DFT results

crystal & symmetry & functional & remark & result \\
\hline
Co5Fe3 & Pmm2, no. 25 & GGA-PBEsol & doubtful & unit cell volume (8 atoms) 80.81 Å³; volume per atom 10.10 Å³ \\
MoZr4C4 & I4/m, no. 87 & GGA-PBEsol & - & volume of the unit cell (Z = 2) 240.3 Å³ \\
Ni3Co & Pmm2, no. 25 & r²SCAN & - & unit-cell volume (Z = 1) 42.28 Å³ \\
Ga4N3P & Imm2, no. 44 & PET-OMAD-S+D3(BJ) (machine-learned potential) & - & conventional cell volume 209.4 Å³; number of atoms in the cell 16; volume per atom 13.09 Å³ \\
InB2Al2P5 & C2221 & r²SCAN & - & volume of the conventional unit cell (Z = 4) 702.2 Å³ \\
sodium thioarsenate (Na3AsS4) & Pmn2_1, no. 31 & r²SCAN & - & unit-cell volume (16 atoms) 430.2 Å³; volume per atom 26.89 Å³ \\
fluorite-type strontium chloride & - & r²SCAN & - & conventional cell volume 342.2 Å³; number of atoms in the cell 12 \\
AuInSb2 & R3m, no. 160 & PET-MAD-S 1.6 (machine-learned potential) & - & unit cell volume (hexagonal axes) 381.0 Å³; number of formula units Z 3 \\
CuV5 & P4/mmm, no. 123 & GGA-PBEsol & - & unit cell volume (6 atoms) 76.54 Å³; volume per atom 12.76 Å³ \\
Ti3SO5 & P31m & r²SCAN+D3(BJ) & - & volume of the conventional unit cell 125.2 Å³; number of formula units Z 1 \\
Co3Mn & P4/mmm, no. 123 & GGA-PBEsol & - & cell volume 44.28 Å³; number of atoms in the cell 4 \\
MgO & Fm-3m & HSE & - & unit cell volume 74.16 Å³; number of atoms in the cell 8 \\
MoWSe4 & P2_1/m, no. 11 & PBE+D3(BJ) & - & unit cell volume 243.4 Å³; number of atoms in the cell 12 \\
SnGe & P6_3mc, no. 186 & PET-OMAD-S (machine-learned potential) & - & conventional cell volume 114.0 Å³; number of atoms in the cell 4 \\
NaKSe & Pnma, no. 62 & vdW-DF-cx & - & cell volume 337.0 Å³; number of formula units Z 4; volume per atom 28.08 Å³ \\
rock-salt strontium sulfide & Fm-3m, no. 225 & optB88-vdW & - & conventional cell volume 219.9 Å³; number of atoms in the cell 8 \\
Al2In2SbPAs2 & Pm, no. 6 & MACE-MPA-0 (machine-learned potential) & - & unit cell volume 214.1 Å³; number of formula units Z 1 \\
Cd5STeSe3 & P1, no. 1 & BEEF-vdW & - & unit cell volume 309.4 Å³; number of atoms in the cell 10; volume per atom 30.94 Å³ \\
Hf3ZnN & Pm-3m & HSE & - & cell volume V 84.00 Å³; number of formula units Z 1 \\
germanium disulfide-II & - & PET-OMat-S (machine-learned potential) & - & cell volume V 306.8 Å³; number of atoms in the cell 12 \\
RhNiCaGe2 & I-4m2, no. 119 & r²SCAN & - & cell volume V (10 atoms) 171.1 Å³ \\
Ir2LaAs2 & P4/nmm, no. 129 & GGA-PBE & - & unit-cell volume (10 atoms) 189.9 Å³; volume per atom 18.99 Å³ \\
SnZn4O5 & Immm & MACE-MPA-0 (machine-learned potential) & - & cell volume 228.7 Å³; number of atoms in the cell 20 \\
lutetium oxysulfide (Lu2O2S) & P-3m1, no. 164 & r²SCAN & - & unit cell volume (Z = 1) 76.80 Å³ \\
Sr2AlTaO6 & R-3 & GGA-PBEsol & - & unit cell volume (hexagonal axes, 30 atoms) 351.8 Å³ \\
IrCo3Ge4 & C2/m, no. 12 & r²SCAN & - & unit cell volume 220.2 Å³; number of formula units Z 2 \\
Al4PAs2Sb & I-42m, no. 121 & r²SCAN & - & unit-cell volume (16 atoms) 380.1 Å³ \\
BaPdZn2 & Cmcm & SevenNet-0 (machine-learned potential) & doubtful: it relaxed to a cell whose proportions differ from the given one's by over 8% & cell volume 388.2 Å³; number of formula units Z 4 \\
V5RuTe12 & C2/m, no. 12 & r²SCAN+rVV10 & - & volume of the conventional unit cell (36 atoms) 932.0 Å³ \\
PuTl2O4 & C2/m, no. 12 & r²SCAN+U & - & volume of the conventional unit cell (14 atoms) 264.9 Å³ \\
AlLi2BSe4 & I-4, no. 82 & PET-OMAD-S+D3(BJ) (machine-learned potential) & - & cell volume 310.9 Å³; number of formula units Z 2 \\
Ga3PSb2 & Imm2, no. 44 & MACE-MPA-0 (machine-learned potential) & - & cell volume V (Z = 2) 316.0 Å³ \\